Calculated properties

Within PBEsol, fcc cobalt metal is found to have a unit cell volume of 41.53 Å³ and a number of atoms in the cell of 4.
Within PBEsol, SrSbO3 (C2/m) is found to have a volume of the conventional unit cell of 285.3 Å³ and a number of formula units Z of 4.